First-principles data

We ran DFT-HSE06 on monoclinic BeP2 (C2/c, no. 15) and found that its calculated electronic band gap is 1.6 eV.
When trigonal ThSnCl6 (P-31c, no. 163) is calculated with DFT-HSE06, the calculated electronic band gap is 4.0 eV.
When C12N2Br2F8 (P21/c) is calculated with DFT-HSE06, the calculated electronic band gap is 2.8 eV.
We ran vdW-DF3-opt2 on CaAg3Ga2 (Cmmm) and found that its calculated electronic band gap is 0.0 eV.
We ran TASK on cubic Mg6HfO8 (Fm-3m, no. 225) and found that its calculated electronic band gap is 7.1 eV.
When a sheet of In7GaSe5S3 (Pm) (2 layers) is calculated with HSE06+D3(BJ), the calculated electronic band gap is 2.0 eV.
When CsLiIn2Cl8 (R-3) is calculated with DFT-HSE06, the calculated electronic band gap is 5.0 eV.
When hexagonal BaMgOS (P63mc, no. 186) (on the lattice of BaCdOS) is calculated with HISS+SOC, the calculated electronic band gap is 5.0 eV.
When monoclinic C6H4Br2S3 (P21/c, no. 14) is calculated with DFT-HSE06, the calculated electronic band gap is 3.8 eV.
When the (010) surface of Au6Ag2In (C2/m) (8.3 Å film) is calculated with HSE12s, the calculated electronic band gap is 0.0 eV.
We ran r²SCAN+rVV10 on monoclinic C7H10N6O8 (C2/c, no. 15) and found that its calculated electronic band gap is 3.7 eV.
We ran HISS+SOC on orthorhombic CsKAu2F8 (Imm2, no. 44) (on the lattice of CsRbAu2F8) and found that its calculated electronic band gap is 5.8 eV.
We ran DFT-HSE06 on rhombohedral YSc2AlN4 (R-3m, no. 166) (+1.6% biaxial strain in the (10-10) plane, other dimensions held) and found that its calculated electronic band gap is 1.2 eV.
When KCu2TaSe4 (Ama2) is calculated with DFT-HSE06, the calculated electronic band gap is 2.5 eV.
We ran DFT-r2SCAN on La(CN2)Br (P21/m) and found that its calculated electronic band gap is 3.6 eV.
We ran DFT-PBEsol on trigonal InGaBP3 (P3m1, no. 156) (-1% uniaxial strain along [0001]) and found that its calculated electronic band gap is 0.2 eV.
We ran r²SCAN+U+rVV10 on monoclinic Pb2Cu10O4(SeO3)4Cl7 (Cm, no. 8) and found that its calculated electronic band gap is 1.3 eV.
When hexagonal MgRh5 (P-62m, no. 189) (+1% biaxial strain in the (0001) plane) is calculated with N12, the calculated electronic band gap is 0.0 eV.
When triclinic Bi7PtSb24Se48 (P1, no. 1) is calculated with r²SCAN+rVV10, the calculated electronic band gap is 0.0 eV.
When tetragonal CoPtNi2 (I-4m2, no. 119) is calculated with HSE12, the calculated electronic band gap is 0.0 eV.
When tetragonal W2NbGe2 (P4/mbm, no. 127) (on the lattice of Hf2NbGe2) is calculated with MS1, the calculated electronic band gap is 0.0 eV.
When monoclinic HfMo2PtS8 (C2/m, no. 12) is calculated with DFT-PBEsol, the calculated electronic band gap is 0.0 eV.
We ran r²SCAN+rVV10 on C30H18O6 (P-1) and found that its calculated electronic band gap is 2.3 eV.
When tetragonal CaAu2GaAl (I-4m2, no. 119) (on the lattice of CaZn2GaAl) is calculated with DFT-HSE06, the calculated electronic band gap is 0.0 eV.
When tetragonal CdHg4Se5 (I-4, no. 82) is calculated with DFT-PBEsol, the calculated electronic band gap is 0.0 eV.
When triclinic C14H18N12O8Zn (P-1, no. 2) is calculated with DFT-HSE06, the calculated electronic band gap is 4.1 eV.
When SrCr(PO4)2 (P-1) is calculated with DFT-HSE06, the calculated electronic band gap is 1.8 eV.
We ran DFT-r2SCAN on orthorhombic HfTa3PbB4 (Imm2, no. 44) and found that its calculated electronic band gap is 0.0 eV.
When trigonal PbAg2C2O6 (P-3, no. 147) is calculated with MGGAC, the calculated electronic band gap is 3.3 eV.
We ran DFT-HSE06 on cubic Sr4CuFe3O12 (Im-3m, no. 229) and found that its calculated electronic band gap is 0.0 eV.
When YAsS (Cmce) is calculated with DFT-r2SCAN, the calculated electronic band gap is 0.0 eV.
We ran DFT-HSE06 on Ra3CoO5 (I4/mcm) and found that its calculated electronic band gap is 2.0 eV.